Task: estimate the r2SCAN+rVV10 shifted to the HSE06 gap result for RbCaSbCl$_6$ (No. 149).
Answer: refractive index perpendicular to the c axis at 589 nm 1.87 and RI at 589 nm (along c) 1.85

Task: estimate the r2SCAN+rVV10 shifted to the HSE06 gap result for RbCdNpTe$_3$ (No. 11).
Answer: refractive index n for 589 nm light polarised at 34° to the c axis 2.63, 589 nm refractive index along an indicatrix axis inclined at 51° to a 3.32 and index of refraction along b at a wavelength of 589 nm 3.41

Task: estimate the r2SCAN shifted to the HSE06 gap result for Sr$_2$PbO$_4$ (No. 55).
Answer: index of refraction along a at a wavelength of 589 nm 2.10, index of refraction along b at a wavelength of 589 nm 2.15 and RI at 589 nm (along c) 2.14

Task: estimate the r2SCAN shifted to the HSE06 gap result for Na6PdP2 (R-3m).
Answer: refractive index perpendicular to the c axis at 589 nm 3.02 and RI at 589 nm (along c) 4.40